Simulation summary

formula & theory & remark & glass-limit thermal conductivity at 300 K from Cahill's formula [W/mK] & Cahill-Pohl minimum thermal conductivity at high temperature [W/mK] & longitudinal acoustic (LA) sound velocity vLA [km/s] & transverse sound velocity vt [km/s] \\
\hline
a-HfO2-Ta2O5-Al2O3-Sc2O3 (20.1 mol% Ta2O5, 15.3 mol% Al2O3 and 3.5 mol% Sc2O3, balance HfO2) & r2SCAN+rVV10 & a learned potential made the glass & 0.94 & 1.0 & 4.74 & 2.58 \\
amorphous Hf82Zr10La8 oxynitride with 42% N & r2SCAN+rVV10 & a learned potential made the glass & 0.90 & 1.0 & 4.93 & 2.56 \\
a-ZrO2-HfO2-BaO-Sc2O3 (21.8 mol% HfO2, 17.6 mol% BaO and 3.6 mol% Sc2O3, balance ZrO2) & r2SCAN+rVV10 & a learned potential made the glass & 0.88 & 0.98 & 5.00 & 2.61 \\
a-Te50S35P10As5 & r2SCAN+rVV10 & a learned potential made the glass; its conductivities tend to be high & 0.27 & 0.27 & 2.30 & 1.25 \\
a-ZnO-In2O3-ZrO2-Ga2O3 (18.6 mol% ZrO2, 16.1 mol% In2O3 and 8.1 mol% Ga2O3, balance ZnO) & r2SCAN+rVV10 & a learned potential made the glass & 0.95 & 1.1 & 5.18 & 2.60 \\
a-S65Ga30As5 & r2SCAN+rVV10 & a learned potential made the glass; its conductivities tend to be high & 0.49 & 0.50 & 3.54 & 1.98 \\
amorphous Si40Al30P30 oxide & r2SCAN+rVV10 & a learned potential made the glass & 1.1 & 1.3 & 5.89 & 3.50 \\
amorphous Ge55Si45 oxide & r2SCAN+rVV10 & a learned potential made the glass; the cells have voids & 0.80 & 0.87 & 4.49 & 2.70 \\
amorphous Si61Sr20Al19 oxide & r2SCAN+rVV10 & a learned potential made the glass & 0.94 & 1.1 & 5.26 & 3.00 \\
a-SiO2-La2O3-HfO2 (23.5 mol% HfO2 and 17.6 mol% La2O3, balance SiO2) & r2SCAN+rVV10 & a learned potential made the glass & 0.87 & 0.95 & 4.75 & 2.60 \\
a-Se60Si19In14As7 & r2SCAN+rVV10 & a learned potential made the glass; its conductivities tend to be high & 0.29 & 0.30 & 2.46 & 1.34 \\
a-HfO2-SiO2-Al2O3 (37 mol% SiO2 and 15.6 mol% Al2O3, balance HfO2) & r2SCAN+rVV10 & a learned potential made the glass & 0.97 & 1.1 & 5.18 & 2.83 \\
amorphous Si51H49 at 1.760 g/cm³ & r2SCAN+rVV10 & a learned potential made the glass & 1.0 & 1.2 & 5.67 & 3.23 \\
a-S50Sb33Se10Ge7 & r2SCAN+rVV10 & a learned potential made the glass; its conductivities tend to be high & 0.31 & 0.32 & 2.52 & 1.40 \\
amorphous B39H35N26 at 2.630 g/cm³ & r2SCAN+rVV10 & a learned potential made the glass; the glass is under strong stress & 2.1 & 5.4 & 13.5 & 7.75 \\
amorphous Al55Ba35B10 oxide & r2SCAN+rVV10 & a learned potential made the glass & 0.81 & 0.89 & 4.80 & 2.53 \\